Calculated properties

| compound | space group | functional | remark | result |
|---|---|---|---|---|
| Y3Rh2Au3 | P-62m | DFT (r2SCAN) | - | cell volume V (8 atoms) 165.3 Å³ |
| LiNO3 | R32 | DFT (r2SCAN) | - | cell volume V (hexagonal axes) 148.5 Å³; number of formula units Z 3 |
| ScTaO4 | I-4m2 | DFT (r2SCAN) | - | cell volume V 158.9 Å³; number of formula units Z 2 |
| Ru3RhSn8 | P422 | DFT (PBEsol) | - | cell volume V (12 atoms) 231.2 Å³ |
| NbNiP | P-62m | DFT (r2SCAN) | - | cell volume V (Z = 3) 116.5 Å³; volume per atom 12.94 Å³ |
| MgCdZn2O4 | Amm2 | PBEsol+D3 | - | cell volume V (16 atoms) 212.0 Å³ |
| GeNbO | C2 | DFT (r2SCAN) | - | cell volume V 2022 Å³; number of formula units Z 48 |
| Ba4ZnO | Cmcm | DFT (r2SCAN) | - | cell volume V (24 atoms) 1077 Å³; volume per atom 44.87 Å³ |
| Zr9N8 | I4/mmm | DFT (r2SCAN) | - | cell volume V 434.5 Å³; number of atoms in the cell 34 |
| Ti5Ni3 | P4/mmm | r²SCAN+rVV10 | - | cell volume V 112.9 Å³; number of formula units Z 1 |
| Zr4TiRuN6 | Amm2 | DFT (PBEsol) | - | cell volume V 271.5 Å³; number of atoms in the cell 24 |
| B2NP | R3m | SevenNet-l3i5 (machine-learned potential) | doubtful: it relaxed to a cell whose proportions differ from the given one's by over 8% | cell volume V (hexagonal axes) 97.07 Å³; number of formula units Z 3 |
| YO | Fm-3m | DFT (r2SCAN) | - | cell volume V 110.3 Å³; number of atoms in the cell 8; volume per atom 13.79 Å³ |
| Rh4Zn3Sb | Im-3m | DFT (r2SCAN) | - | cell volume V 226.4 Å³; number of formula units Z 2 |
| Hg6ZnCd5Se4Te8 | Fmm2 | PET-MAD-S 1.6 (machine-learned potential) | - | cell volume V 3129 Å³; number of atoms in the cell 96; volume per atom 32.60 Å³ |
| WV2C3 | Cm | hybrid DFT (HSE06) | - | cell volume V 114.0 Å³; number of formula units Z 2 |